We ran PBEsol on Nb8TiC8 (P-31m, No. 162) (wavelength: 633, thickness: 10) and found that its CIE 1976 colour parameter b* is 11, its C* is 11, its α_sol (flat surface) is 40 %, its light transmittance τ_v of a layer of thickness 10 nm under daylight illumination is 27 %, its width of the photon-energy interval showing hyperbolic behaviour is 0.00 eV and its polarization contrast in reflectance at 633 nm is 1 points.
We ran PBEsol on Zr3LuS6 (C2/m, No. 12) (wavelength: 633, thickness: 200) and found that its CIE 1976 colour parameter b* is -4, its C* is 4, its α_sol (flat surface) is 58 %, its light transmittance τ_v of a layer of thickness 200 nm under daylight illumination is 0.0 %, its width of the photon-energy interval showing hyperbolic behaviour is 0.38 eV and its polarization contrast in reflectance at 633 nm is 9 points.
We ran PBE on Bi4Li2Na3 (I4/mmm, No. 139) (wavelength: 633, thickness: 10) and found that its CIE 1976 colour parameter b* is 12, its C* is 12, its α_sol (flat surface) is 31 %, its width of the photon-energy interval showing hyperbolic behaviour is 1.42 eV and its polarization contrast in reflectance at 633 nm is 58 points.
We ran r2SCAN on Cd2Hg (I4/mmm, No. 139) (wavelength: 886, thickness: 10) and found that its CIE 1976 colour parameter b* is -4, its C* is 5, its α_sol (flat surface) is 19 %, its light transmittance τ_v of a layer of thickness 10 nm under daylight illumination is 15 %, its width of the photon-energy interval showing hyperbolic behaviour is 0.00 eV and its polarization contrast in reflectance at 886 nm is 2 points.
We ran r2SCAN on NbSeS (Cm, No. 8) (wavelength: 550, thickness: 200) and found that its CIE 1976 colour parameter b* is 23, its C* is 23, its α_sol (flat surface) is 58 %, its light transmittance τ_v of a layer of thickness 200 nm under daylight illumination is 0.0 %, its width of the photon-energy interval showing hyperbolic behaviour is 0.13 eV and its polarization contrast in reflectance at 550 nm is 38 points.
We ran PBEsol on Sb5Te4 (C2/m) (wavelength: 633, thickness: 10) and found that its CIE 1976 colour parameter b* is 0.00, its C* is 0.00, its α_sol (flat surface) is 24 %, its light transmittance τ_v of a layer of thickness 10 nm under daylight illumination is 12 %, its width of the photon-energy interval showing hyperbolic behaviour is 0.67 eV and its polarization contrast in reflectance at 633 nm is 6 points.
When KZr3C2O2 (R-3m) (wavelength: 633, thickness: 10) is calculated with r2SCAN, the CIE 1976 colour parameter b* is 23, the C* is 24, the α_sol (flat surface) is 59 %, the light transmittance τ_v of a layer of thickness 10 nm under daylight illumination is 53 %, the width of the photon-energy interval showing hyperbolic behaviour is 1.02 eV and the polarization contrast in reflectance at 633 nm is 15 points.
When LuHf2Ru3Si3 (Amm2) (wavelength: 633, thickness: 10) is calculated with r2SCAN+rVV10, the CIE 1976 colour parameter b* is 2, the C* is 2, the α_sol (flat surface) is 46 %, the light transmittance τ_v of a layer of thickness 10 nm under daylight illumination is 21 %, the width of the photon-energy interval showing hyperbolic behaviour is 0.72 eV and the polarization contrast in reflectance at 633 nm is 15 points.